Simulation summary

Within DFT-r2SCAN, MgCo2Al3 in P4/mmm (on the lattice of MgRu2Al3) is found to have a directionally averaged resistivity–mean free path product of 18.55 10⁻¹⁶ Ω m², an ab-plane ρ × λ of 17.59 10⁻¹⁶ Ω m² and a ρλ along the c-axis of 20.81 10⁻¹⁶ Ω m². Sr2MgAg in R3m was studied in DFT-PBEsol, where its directionally averaged resistivity–mean free path product equals 17.62 10⁻¹⁶ Ω m², its ab-plane ρ × λ equals 16.52 10⁻¹⁶ Ω m², its ρλ along the c-axis equals 20.33 10⁻¹⁶ Ω m², its Poisson's ratio νH in the Hill approximation equals 0.319, its longitudinal wave speed cL in a polycrystal equals 2.897 km s⁻¹ and its polycrystalline shear wave velocity equals 1.494 km s⁻¹.